First-principles data

Crystal & Space group & Functional & Unit cell volume (hexagonal axes, 30 atoms) [Å³] \\
\hline
ordered In$_{0.5}$Ga$_{1.5}$O$_3$ & R3, No. 146 & PW91 & 324.2 \\